Calculated properties

* Ca3BiS3I3 (R-3m): r²SCAN+rVV10 unit cell volume (hexagonal axes) 1826 Å³, number of formula units Z 6, volume per atom 30.44 Å³
* MnNi7 (Fm-3m): TM unit-cell volume 342.2 Å³, number of formula units Z 4